Computed values

With DFT-r2SCAN, we obtain for BaBe13 in P-6 a unit cell volume of 510.7 Å³, a number of atoms in the cell of 42 and a volume per atom of 12.16 Å³.